PBE+U gives AgCrMo₂O₈ [C2/c, no. 15] a total magnetic moment of 0.00 μB/formula unit.